DFT results

CsBa₂Br₅ [#14], temp. 300 K; r2SCAN+rVV10; upper cut-off frequency enclosing 50% of the integrated spectral thermal conductivity κ(ω) for 100 nm grains: 23 cm^-1; upper cut-off frequency enclosing 90% of the integrated spectral thermal conductivity κ(ω) for 100 nm grains: 79 cm^-1
CaCuSF [#129], La-for-Ca substitution, growth conditions most conducive to defect formation; r2SCAN with HSE06 band edges (remark: further charges may be stable); defect formation energy at mid-gap: 1.03 eV
PdCu₄Al₅ [#123]; r²SCAN; ε2^inter(3 eV): 13; ε2^inter(5 eV): 5.6
AlB2-type YB₂ [#191], temp. 300 K; r²SCAN; third- to second-order force ratio F3/F2 in percent at classical thermal displacements: 13; 4ph percentage of the scattering rate of heat-carrying modes: 6; percentage of κ_lat carried by phonon coherences: 0.00
amorphous Al21Si10Te69 oxide; r2SCAN+rVV10 (remark: a learned potential made the glass); mean Born effective charge (BEC) on aluminum atoms: 3.14 e; mean Born effective charge (BEC) on oxygen atoms: -2.03 e; mean Born effective charge (BEC) on silicon atoms: 3.61 e; mean Born effective charge (BEC) on tellurium atoms: 4.09 e
Ir5CuGa6 [P2/m], 193Ir Mössbauer spectrum; r²SCAN; mean IS (vs. metallic Ir): -0.91 mm/s
CaCoN [P4/mmm]; r²SCAN; crystallographic density Dx: 4.16 g/cm³; energy above the convex hull of competing phases: 23 meV/atom; cohesive energy: 4.55 eV atom⁻¹
BaLa₂Te₃ [#71]; r2SCAN+rVV10; Ba 5d partial density of states at the Fermi level per eV per Ba atom: 0.47; La 5d partial density of states at the Fermi level per eV per La atom: 0.94; La 4f partial density of states at the Fermi level per eV per La atom: 0.21; Te 5s partial density of states at the Fermi level per eV per Te atom: 0.003; Te 5p partial density of states at the Fermi level per eV per Te atom: 0.059